Computed values

1. trigonal AgCuTi in #156: r2SCAN cell volume per atom 15.4 Å3/atom
2. tetragonal InTaN₂ in #122: r2SCAN cell volume per atom 18.6 Å3/atom